Computed values

Within HSE06, lithium copper oxide (LiCuO) (I4/mmm) is found to have a birefringence at 193 nm on HSE06's bands of 0.331 and a refractive index at 193 nm on HSE06's bands of 1.46.